* KMnVO4 in I-4: r2SCAN+U mass density 2.87 g/cm3, energy above the lowest-energy combination of other phases 41 meV per atom
* molybdenum nickel phosphide MoNiP2 in No. 194: r2SCAN mass density 6.72 g/cm3, energy above the lowest-energy combination of other phases -30 meV per atom, cohesive energy 4.89 eV per atom, D(EF) 0.26 per eV per atom
* Hg3 I2 Te2 in No. 199: r2SCAN+rVV10 mass density 7.40 g/cm3, energy above the lowest-energy combination of other phases -46 meV per atom, cohesive energy 1.73 eV per atom; vs measured: Hg3 I2 Te2 (phase not stated): density = 7.08 g/cm³ (powder)
* silver cadmium iron sulfide Ag3Cd2Fe3S8 in No. 9: r2SCAN+rVV10 mass density 4.66 g/cm3, energy above the lowest-energy combination of other phases 61 meV per atom, cohesive energy 3.68 eV per atom
* Mg5RhPt4 intermetallic in No. 123, without spin polarization: r2SCAN mass density 10.91 g/cm3, cohesive energy 4.49 eV per atom, D(EF) 0.23 per eV per atom
* Fe4Pt9Au3 intermetallic in No. 221: r2SCAN mass density 17.70 g/cm3, cohesive energy 5.21 eV per atom, D(EF) 0.414 per eV per atom
* manganese hafnium oxide MnHfO3 in No. 73: r2SCAN+U mass density 7.53 g/cm3, energy above the lowest-energy combination of other phases 32 meV per atom
* iron gallium arsenide Fe3GaAs in No. 187: PBE mass density 7.51 g/cm3, energy above the lowest-energy combination of other phases 77 meV per atom, cohesive energy 4.16 eV per atom, D(EF) 0.65 per eV per atom
* MnO in F-43m: r2SCAN+U mass density 4.45 g/cm3, energy above the lowest-energy combination of other phases -100 meV per atom; vs measured: MnO (Fm-3m): density = 5.43 g/cm³ (293 K)
* I1 Sb1 Se1 in No. 31: r2SCAN+rVV10 mass density 5.31 g/cm3, energy above the lowest-energy combination of other phases 70 meV per atom, cohesive energy 2.61 eV per atom; vs measured: I1 Sb1 Se1 (Pnma): density = 5.88 g/cm³ (298 K, X-ray)
* B2 C2 Ho1 in No. 127: r2SCAN mass density 6.98 g/cm3, energy above the lowest-energy combination of other phases -29 meV per atom, D(EF) 0.17 per eV per atom
* As1 Cl5 Cs2 in No. 107: r2SCAN+rVV10 mass density 3.23 g/cm3, energy above the lowest-energy combination of other phases 36 meV per atom, cohesive energy 3.06 eV per atom
* antiperovskite Fe3RhN in No. 221: PBE mass density 8.36 g/cm3, energy above the lowest-energy combination of other phases 14 meV per atom, cohesive energy 5.21 eV per atom, D(EF) 0.86 per eV per atom
* copper tantalum sulfide CuTaS3 in No. 63: rev-vdW-DF2 mass density 6.55 g/cm3, energy above the lowest-energy combination of other phases 127 meV per atom, D(EF) 0.12 per eV per atom
* La2ScRh3 intermetallic in No. 166: PBE mass density 8.41 g/cm3, energy above the lowest-energy combination of other phases 86 meV per atom, cohesive energy 5.69 eV per atom, D(EF) 0.50 per eV per atom
* cesium thallium telluride CsTlTe2 in No. 140: r2SCAN+rVV10 mass density 6.24 g/cm3, energy above the lowest-energy combination of other phases 11 meV per atom, cohesive energy 2.73 eV per atom